First-principles data

Y3HfFe8 (R3m) was studied in r2SCAN, where its shear modulus equals 49.3 GPa, its Young's modulus equals 129 GPa, its Poisson ratio equals 0.31, its density equals 7.71 g/cm³, its hydrostatic bulk modulus equals 113 GPa and its universal anisotropy index equals 0.21.